DyOF in R-3m was studied in r²SCAN, where its cell volume (hexagonal axes, Z = 6) equals 235.1 Å³.

Within vdW-DF, N3Cl in Cmc21 is found to have a cell volume (Z = 4) of 300.2 Å³.

TiSTe in P3m1 was studied in r2SCAN+D3(BJ), where its cell volume equals 69.50 Å³, its number of formula units Z equals 1 and its volume per atom equals 23.16 Å³.

Within r2SCAN+rVV10, RbNaTeCl6 in P312 is found to have a cell volume of 288.4 Å³ and a number of atoms in the cell of 9.

Cu4Al3Te7 in Imm2 was studied in r²SCAN, where its cell volume (Z = 2) equals 757.4 Å³.

Cd2SnGeAs4 in Fmm2 was studied in LDA, where its cell volume equals 825.6 Å³, its number of formula units Z equals 4 and its volume per atom equals 25.80 Å³.

Pb4(BO3)2(SO4) in P21/c was studied in rev-vdW-DF2, where its cell volume equals 1004 Å³, its number of formula units Z equals 4 and its volume per atom equals 14.77 Å³.

Cu2HgI4 in P-42m was studied in PBEsol, where its cell volume equals 224.8 Å³ and its number of atoms in the cell equals 7.

Within vdW-DF2, Lu4TeS5 in Pm is found to have a cell volume of 273.3 Å³ and a number of formula units Z of 1.

Within r2SCAN+rVV10, RbAg2IrCl6 in R-3 is found to have a cell volume (hexagonal axes) of 830.1 Å³ and a number of formula units Z of 3.

TiTaAl in P63/mmc was studied in WC, where its cell volume equals 98.54 Å³ and its number of atoms in the cell equals 6.

Bi2AlI5 in C2/m was studied in r2SCAN+D4, where its cell volume equals 1372 Å³ and its number of formula units Z equals 4.

Within HSEsol, BiRuO4 in C2/c is found to have a cell volume of 287.8 Å³, a number of atoms in the cell of 24 and a volume per atom of 11.99 Å³.

Within HSE06, TiZrSb in I4mm is found to have a cell volume of 121.0 Å³ and a number of atoms in the cell of 6.

Co4PtAl5 in P4/mmm was studied in PBEsol, where its cell volume equals 118.7 Å³ and its number of formula units Z equals 1.

Ta6Au2C3 in R-3m was studied in r²SCAN, where its cell volume (hexagonal axes) equals 957.0 Å³ and its number of formula units Z equals 6.

Within HSE06, AuGa in P63/mmc is found to have a cell volume of 75.42 Å³ and a number of formula units Z of 2.

Within HSE06+D3, Cr3B4 in Immm is found to have a cell volume (14 atoms) of 114.4 Å³.

Within SevenNet-l3i5 (machine-learned potential), Ba2Cu2Cd2Te5 in P1 is found to have a cell volume (Z = 1) of 359.4 Å³.

ZrTiGeS6 in P3m1 was studied in HSE06+D3(BJ), where its cell volume (Z = 1) equals 173.0 Å³.

Within r²SCAN, Al3BC in P63/mmc is found to have a cell volume of 120.8 Å³ and a number of atoms in the cell of 10.

Within r2SCAN+U, Y2Cu3O6 in C2/m is found to have a cell volume of 271.3 Å³, a number of atoms in the cell of 22 and a volume per atom of 12.33 Å³.

CaInClBr2 in Cmcm was studied in r²SCAN, where its cell volume (20 atoms) equals 627.9 Å³ and its volume per atom equals 31.39 Å³.

WRu in Pmma was studied in r²SCAN, where its cell volume equals 58.88 Å³, its number of atoms in the cell equals 4 and its volume per atom equals 14.72 Å³.